{"compound": "bulk Janus 2H-molybdenum sulfide selenide", "system": "Se-on-S antisite, growth conditions most conducive to defect formation", "method": "r²SCAN+rVV10 with HSE06 band edges", "defect formation energy E^f for a mid-gap Fermi level [eV]": -0.03}